{"formula": "orthorhombic PdK2P2S6", "sg": "Pnma, #62", "xc": "r²SCAN+rVV10", "electron effective mass [electron masses]": 3.60}